DFT results

B3LYP run on B1 lithium chloride finished: Debye temperature = 388 K; vs observed: Debye temperature 422 K (calorimetric, low-temperature limit)